- monoclinic AuF6GaNa2 in C2/m, #12, -1% biaxial strain parallel to (100): HSE06+BSE binding energy of the lowest zero-momentum exciton 3.119 eV